Crystal; Symmetry; System; Functional; Remark; Result
hexagonal diamond silicon; -; [0001] axis strained uniaxially by +1%; HSE12; -; lowest optical phonon frequency at Γ (imaginary shown as negative) 115.8 1/cm
Rb2VCl3F; Immm; -; r2SCAN+U+rVV10; -; mean atomic volume 24.7 Å^3/atom
cubic Ti2Ni; Fd-3m, cubic; -; r2SCAN; -; "imaginary part of the dielectric constant due to interband transitions at 0.5 eV 74; imaginary part of the dielectric constant due to interband transitions at 0.75 eV 40; imaginary part of the dielectric constant due to interband transitions at 1 eV 34; imaginary part of the dielectric constant due to interband transitions at 1.25 eV 27; imaginary part of the dielectric constant due to interband transitions at 1.5 eV 25; imaginary part of the dielectric constant due to interband transitions at 2 eV 24"
rhombohedral Ti6Pt2CN; R-3, rhombohedral; -; r2SCAN; -; formation energy -1.15 eV atom⁻¹
tetragonal MnIrCoAl; P4/nmm, tetragonal; [001] axis strained uniaxially by +1.6%; PET-OMat-S (machine-learned potential); -; "energy relative to the unstrained structure 1.379 meV per atom; uniaxial tensile stress (negative in compression) 2.032 GPa"
monoclinic Ca3CuAu3; C2/m, monoclinic; -; r2SCAN; -; g(E_F) 0.48 per eV per atom
tetragonal ZrPt2; I4/mmm, tetragonal; -; PET-OMat-S (machine-learned potential); -; lowest optical phonon frequency at Γ (imaginary shown as negative) 81.58 1/cm
stannite copper zinc silicon sulfide; -; Fe substitutional on Zn; r2SCAN with HSE06 band edges; further charges may be stable; "(+1/0) donor level above the valence band 0.29 eV; (+1/0) donor level below the conduction band 2.25 eV; (0/-1) acceptor level above the valence band 2.04 eV; (0/-1) acceptor level below the conduction band 0.51 eV"
Sr4GaAs4; P42/nmc; -; HSE06; -; theoretical bandgap 0.00 eV
trigonal TlTaTeO6; P312, trigonal; -; r2SCAN + spin-orbit coupling; -; "valence-band spin splitting Δ_v 0.00 meV; conduction-electron spin splitting 0.00 meV; CB spin-splitting coefficient α 0.08 eV Å"
tetragonal SrMgZnSi2; P42/mmc, tetragonal; -; HSE06; -; theoretical bandgap 0.00 eV
tetragonal Ba4Zn3; I4/mmm, tetragonal; -; r2SCAN+rVV10; -; "ε′(633 nm) -4.5; absorptive part ε_2 of the complex permittivity for 633 nm light 12"
monoclinic Pd5Ge; C2/m, monoclinic; -; r2SCAN; -; C46 10.9 GPa
Mn2Ga2Se5; -; 2D slab; r2SCAN+rVV10; not the ground state; "density of states N(E) averaged over approximately E_F ± 0.2 eV 0.053 states/eV per atom; maximum site-projected spin moment 4.524 Bohr magnetons"
monoclinic ZrVSe4; C2/m, monoclinic; -; r2SCAN+rVV10; -; "free-carrier plasma frequency 1.84 eV; √⟨v_F²⟩ 3.45 ×10⁵ m/s; electrical resistivity times electron MFP 53.5 ×10⁻¹⁶ Ω m²; plasma frequency along the direction where it is lowest 1.20 eV; largest principal value of ω_p 2.14 eV; ρλ product along the best axis 39.6 ×10⁻¹⁶ Ω m²"
IrAuIn4; P4/mmm; -; the bands' velocities (r2SCAN, with PBEsol's spin-orbit correction); -; unscreened plasma frequency ω_p from the r²SCAN functional 6.23 eV